crystal; theory; interface energy [J/m^2]
HfGe in contact with O-terminated diamond(111); r2SCAN; -5.30
YGa in contact with AlGaAs₂(110); r2SCAN; -0.48
Tl on BAs(001); r2SCAN; 0.61
ScPd in contact with GaAs(100); r2SCAN; 0.09